Computed values

CrRb<sub>3</sub>O<sub>4</sub> (I-42m) was studied in PBE, where its cell volume (Z = 2) equals 346.2 Å³ and its volume per atom equals 21.64 Å³.
Within HSE06, NiYAs (P6<sub>3</sub>/mmc) is found to have a unit cell volume (Z = 2) of 107.7 Å³.